Ca2SSe (R-3m); DFT (LDA); cell volume (hexagonal axes, 12 atoms): 274.6 Å³; volume per atom: 22.88 Å³
Co3Ru (P-6m2, no. 187); BEEF-vdW; cell volume: 47.40 Å³; number of atoms in the cell: 4; volume per atom: 11.85 Å³
LuHBr (R-3m, no. 166); HSE06+D3(BJ); cell volume (hexagonal axes, 18 atoms): 324.8 Å³
Ta4RhGa (I422, no. 97); DFT-HSE06; cell volume (Z = 2): 202.6 Å³
Tl2GeI4 (I4/mmm, no. 139); DFT-PBEsol; cell volume: 552.1 Å³; number of atoms in the cell: 14
PtNiAl3 (P3m1, no. 156); PET-OMat-S (machine-learned potential); cell volume (5 atoms): 75.48 Å³
SrCdS2O8 (R-3, no. 148); SevenNet-0 (machine-learned potential); cell volume (hexagonal axes, Z = 3): 472.7 Å³; volume per atom: 13.13 Å³
Mg3MnO4 (Pm-3m); r²SCAN+U; cell volume (8 atoms): 78.64 Å³
PdPt2Si2 (P4/mbm); PET-OMat-S (machine-learned potential); cell volume: 147.3 Å³; number of formula units Z: 2
Co2Ru2GeSi (P4mm, no. 99); TM (remark: doubtful); cell volume: 80.42 Å³; number of formula units Z: 1; volume per atom: 13.40 Å³
RuPdSi4 (R-3m, no. 166); DFT (LDA); cell volume (hexagonal axes, Z = 3): 271.8 Å³
Ba7Sr2 (P-62m); DFT-r2SCAN; cell volume (Z = 1): 577.9 Å³; volume per atom: 64.21 Å³
MgZnO2 (Cm, no. 8); DFT-r2SCAN; cell volume: 189.1 Å³; number of formula units Z: 4
LaRhSi3 (I4mm); DFT-PBEsol; cell volume: 177.0 Å³; number of atoms in the cell: 10; volume per atom: 17.70 Å³
InRh2Si (P4/mmm, no. 123); optPBE-vdW; cell volume: 60.86 Å³; number of formula units Z: 1
Ga2NP (P-3m1, no. 164); rVV10; cell volume (Z = 1): 56.31 Å³
arsenious oxide (P4_12_12, no. 92); r²SCAN+D4; cell volume: 315.2 Å³; number of formula units Z: 4
Ta2Fe3Mn (R-3m); DFT-PBEsol (remark: doubtful); cell volume (hexagonal axes): 223.6 Å³; number of atoms in the cell: 18
VTi2SiC4 (P3m1, no. 156); PET-OMat-S (machine-learned potential); cell volume (Z = 1): 96.95 Å³; volume per atom: 12.12 Å³
Ga2PSb (P-4m2, no. 115); PBE+D3(BJ); cell volume: 98.50 Å³; number of atoms in the cell: 4
C12H10Br2Te (I4_1, no. 80); r²SCAN+rVV10; cell volume (Z = 4): 1219 Å³; volume per atom: 12.19 Å³
Hf10Ga6N (P-31m, no. 162); DFT-PBEsol; cell volume (17 atoms): 301.7 Å³; volume per atom: 17.74 Å³
Zr2Zn2GaGe (P-6m2, no. 187); DFT-PBEsol; cell volume (Z = 1): 99.95 Å³; volume per atom: 16.66 Å³
Sc2CdSi2 (P4/mbm, no. 127); WC; cell volume (Z = 2): 179.9 Å³